Calculated properties

DFT (r2SCAN) gives GaCo4Lu [F-43m] a lowest optical phonon at the zone centre (negative if imaginary) of 111.9 cm⁻¹.
r2SCAN+rVV10 with HSE06 band edges predicts that zinc oxide (0001)A with a trigonal lanthanum oxide (0001) overlayer has a valence offset (film less substrate) of -0.153 eV and a conduction offset (film less substrate) of 2.60 eV.
MACE-MPA-0 (machine-learned potential) gives NiPdK2H6 [P-3m1] a bulk modulus of 35 GPa.
DFT (r2SCAN) gives GaMnCuS4 [P4_122] an electron density of states mass of 4.3 m_e, an effective density of conduction states at 300 K of 2.3e+20 per cm³, a distance to the next conduction band of its spin of 0.00 eV, a hole mass of 0.84 m_e, a hole density of states mass of 1.9 m_e and an effective density of valence states at 300 K of 6.6e+19 per cm³.
r2SCAN+rVV10 gives an isolated sheet of SnZrS2Se2 (remark: doubtful) an electron affinity of 6.28 eV.
r2SCAN with HSE06 band edges predicts that Er on Zr's site in MgZrN2 [R-3m] (in the growth that favours it most) has a formation energy with Fermi level at valence band top (charge 0) of 2.06 eV and a formation energy with Fermi level at valence band top (charge -1) of 2.07 eV.
r2SCAN+rVV10 gives InTlCl2 [P4mm] an electron density of states mass of 1.0 m_e, an effective density of conduction states at 300 K of 2.6e+19 per cm³, a distance to the next conduction band of 0.44 eV, a hole mass of 1.7 m_e, a hole density of states mass of 4.1 m_e and an effective density of valence states at 300 K of 2.1e+20 per cm³.
r2SCAN+rVV10 gives Y6Sb3As2Se [C2/m] a field gradient Vzz (As) of -1.21 ×10²¹ V/m², a field gradient's asymmetry (As) of 0.39, a quadrupole coupling size (As) of 9.12 MHz, a highest NQR line (As) of 4.68 MHz, a field gradient Vzz (Se) of -2.40 ×10²¹ V/m² and a field gradient's asymmetry (Se) of 0.44.
rVV10 predicts that AtIBr2 [Cmc2_1] (pressure: 4 GPa) has a calculated band gap of 0.22 eV.
r2SCAN+rVV10 gives C8H10Br3NO8Pb [P-1] an energy above hull of 199 meV/atom, a cohesive energy of 4.54 eV/atom, a density of 3.26 g/cm³ and a formation energy with spin-orbit coupling of -0.653 eV/atom.
DFT (r2SCAN) predicts that the (21-32) surface of ScHf3 [P63/mmc] has a surface energy of 2.04 J/m2.
r2SCAN+rVV10 gives GeNb2MoS6 [P63/mcm] a formation energy of -1.04 eV/atom.